{"formula": "RbY2InSe4", "sg": "P-6m2", "xc": "r²SCAN+rVV10", "4p orbital population per Rb atom (occupied states)": 6.0, "occupied Rb 4p band center relative to the valence band maximum [eV]": -11.39, "4d orbital population per Y atom (occupied states)": 1.8, "5s orbital population per In atom (occupied states)": 1.9, "occupied In 5s band center relative to the valence band maximum [eV]": -3.07, "5p orbital population per In atom (occupied states)": 0.9}
{"formula": "Ga4Al3InAs6Sb2", "sg": "Cm", "xc": "PBEsol", "enthalpy of formation [eV per atom]": -0.2}
{"formula": "rhombohedral LaAlO3(0001) covered by Pt(111)", "xc": "r²SCAN+rVV10 with HSE06 band edges", "remark": "this method failed a lab check: a barrier's change between two metals on one substrate", "n-type Schottky barrier [eV]": 2.34, "p-type Schottky barrier [eV]": 2.90}
{"formula": "ZnGaSn", "sg": "F-43m", "xc": "r2SCAN", "enthalpy of formation [eV per atom]": 0.1}
{"formula": "Gd2Co3Zn14", "sg": "R-3m", "xc": "r2SCAN", "5d orbital population per Gd atom (occupied states)": 3.0, "occupied Gd 5d band center relative to the Fermi level [eV]": -2.27, "4f orbital population per Gd atom (occupied states)": 7.0, "occupied Gd 4f band center relative to the Fermi level [eV]": -5.41, "3d orbital population per Co atom (occupied states)": 8.0, "occupied Co 3d band center relative to the Fermi level [eV]": -2.05}
{"formula": "Cu3VS4(110) on MgPdF6(01-12)", "xc": "r²SCAN+rVV10 with HSE06 band edges", "barrier height for holes going from Cu3VS4 to MgPdF6 [eV]": 3.01, "barrier height for electrons going from MgPdF6 to Cu3VS4 [eV]": 0.78}
{"formula": "C10H14N8NiO2", "sg": "C2/m", "xc": "r²SCAN+rVV10", "electron band mass [m0]": 3.10}
{"formula": "K4UTa3O12", "sg": "Im-3m", "xc": "r²SCAN+U", "average Bader volume of K [Å^3]": 16.2, "average Bader volume of U [Å^3]": 14.6, "average Bader volume of Ta [Å^3]": 9.2, "average Bader volume of O [Å^3]": 13.6}
{"formula": "wolframite-type GaTaO4", "sg": "P2/c", "xc": "r²SCAN shifted to the HSE06 gap", "index of refraction along b at a wavelength of 589 nm": 2.08, "n(589 nm) at 24° from the a axis": 2.13, "refractive index at 23° from [001] at a wavelength of 589 nm": 2.17}
{"formula": "vacancy-ordered double perovskite Rb2PtCl6", "case": "-0.5% biaxial strain in the (001) plane", "xc": "vdW-DF2", "calculated electronic band gap [eV]": 1.3}
{"formula": "BaAgF5", "sg": "P-1", "xc": "r²SCAN + spin-orbit coupling", "remark": "The undoped crystal's own electrons and holes change the coefficient by 10 μV/K or more up to 10¹⁸ per cm³ at 900 K, and the second set's often at heavier doping and lower temperature too. Those values hang on the gap, and on giving electrons and holes the same relaxation time. r2SCAN usually makes a gap too narrow. HSE06 gives these bands a gap of 2.98 eV", "Seebeck coefficient at zero doping and 900 K with 1/τ(E) ∝ DOS(E) [uV/K]": 711}
{"formula": "TbCr4Al8", "sg": "I4/mmm", "xc": "r2SCAN", "max. phonon frequency [cm⁻¹]": 411, "DOS-weighted average phonon frequency ωav [cm⁻¹]": 235, "Debye characteristic temperature from the first moment of the phonon spectrum [K]": 451, "largest phonon band gap [cm⁻¹]": 0, "E_ZPE [meV/atom]": 43.7, "specific heat at constant volume at 298 K [J g⁻¹ K⁻¹]": 0.496}
{"formula": "α-K2Hg3Ge2S8", "xc": "r²SCAN+rVV10", "unsigned quadrupole coupling constant (QCC) of Ge [MHz]": 16.9, "Ge NQR frequency ν_NQR (highest line) [MHz]": 2.64}
{"formula": "CsTbZnO3", "sg": "Cmcm", "xc": "Boltzmann equation in r²SCAN", "average frequency-normalised phonon broadening at 300 K at the r2SCAN level [%]": 9.6}
{"formula": "Ti2AuZn", "sg": "Pmmm", "xc": "r2SCAN", "principal component of the electric field gradient at the titanium site [×10²¹ V/m²]": 2.17, "EFG asymmetry (Ti)": 0.09, "unsigned quadrupole coupling constant (QCC) of Ti [MHz]": 13.0, "Ti NQR frequency ν_NQR (highest line) [MHz]": 2.78, "principal component of the electric field gradient at the zinc site [×10²¹ V/m²]": -4.81, "EFG asymmetry (Zn)": 0.12}
{"formula": "L21 TiPd2In", "case": "(110) face, 4.5 Å film", "xc": "HSE06", "remark": "doubtful: it includes the strain energy of another functional's geometry", "E_surf [J m⁻²]": 1.3}
{"formula": "CsN3O4", "sg": "Pca21", "xc": "r2SCAN", "electron band mass [m0]": 34.00}
{"formula": "RuIr6Ga", "sg": "P4/mmm", "case": "Co(Ru) defect, 1 in 4", "xc": "PBEsol", "a [Å]": 3.810, "lattice parameter c [Å]": 7.654, "⟨d⟩ from the doped site to its 12 NNs [Å]": 2.668, "atomic volume change ΔΩ/Ω0 [%]": -0.504}
{"formula": "In2S2Se", "sg": "R-3m", "xc": "r²SCAN+D4", "direction-averaged hole mass mh (harmonic mean) [m0]": 0.759}
{"formula": "Ca3Pd4Sn2", "sg": "C2/m", "xc": "r2SCAN", "enthalpy of formation [eV per atom]": -0.8}
{"formula": "AgBSe2", "sg": "C2/m", "xc": "r²SCAN+rVV10", "shear modulus μ [GPa]": 7.9, "E [GPa]": 20.8, "Poisson's ratio ν": 0.31, "volumetric mass density [g/cm3]": 4.77, "hydrostatic bulk modulus [GPa]": 16.0, "universal elastic anisotropy index": 2.1}
{"formula": "Sc3In2Se6", "sg": "C2/m", "xc": "r²SCAN+rVV10", "enthalpy of formation [eV per atom]": -1.5}
{"formula": "orthorhombic La2Ti2O7", "sg": "Cmc21", "case": "mobile holes (h⁺)", "xc": "HSE06 + spin-orbit coupling", "600 K Seebeck coefficient when doped to 1e+18 carriers per cubic centimeter [uV/K]": 771, "600 K Seebeck coefficient when doped to 1e+19 carriers per cubic centimeter [uV/K]": 572, "600 K Seebeck coefficient when doped to 1e+20 carriers per cubic centimeter [uV/K]": 374, "600 K Seebeck coefficient when doped to 1e+21 carriers per cubic centimeter [uV/K]": 182}
{"formula": "BiTaO4", "sg": "P-1", "case": "holes", "xc": "HSE06 + spin-orbit coupling", "max. power factor/τ (T = 300 K) [×10¹⁰ W/(m K² s)]": 7.4, "max. power factor/τ (T = 600 K) [×10¹⁰ W/(m K² s)]": 12, "max. power factor/τ (T = 900 K) [×10¹⁰ W/(m K² s)]": 15}
{"formula": "Tl2AcReO6", "sg": "C2/m", "xc": "r2SCAN", "volume [Å³ per atom]": 16}
{"formula": "CsTlY2Se4", "sg": "P-6m2", "xc": "r²SCAN+rVV10", "splitting of the top two valence bands [eV]": 0.43}
{"formula": "NaLi2Rh3O6", "sg": "C2/m", "xc": "r2SCAN", "E_hull [meV/atom]": 15, "cohesive energy [eV per atom]": 4.52, "volumetric mass density [g/cm3]": 6.16}
{"formula": "AgInSe2(110) on CdSnAs2(110)", "xc": "r²SCAN+rVV10 with HSE06 band edges", "remark": "not checked against measurements", "barrier height for holes going from AgInSe2 to CdSnAs2 [eV]": -0.53, "barrier height for electrons going from CdSnAs2 to AgInSe2 [eV]": 0.16}
{"formula": "amorphous Si0.5B0.22Y0.18Al0.1O1.75", "xc": "r²SCAN+rVV10", "remark": "a learned potential made the glass", "compressional wave velocity [km s⁻¹]": 5.32, "transverse sound velocity [km s⁻¹]": 2.97}
{"formula": "orthorhombic perovskite GdRhO3", "xc": "HSE06", "calculated electronic band gap [eV]": 2.5}
{"formula": "Mn6GePo4", "sg": "P4/n", "xc": "r²SCAN+rVV10", "volume [Å³ per atom]": 26}
{"formula": "Ca2MoO4F", "sg": "C2/m", "xc": "r²SCAN+U", "elastic modulus c44 [GPa]": 58.6, "elastic modulus c55 [GPa]": 94.0, "elastic modulus c66 [GPa]": 80.2, "elastic modulus c15 [GPa]": 28.5, "elastic modulus c25 [GPa]": 30.4, "elastic modulus c35 [GPa]": 24.7}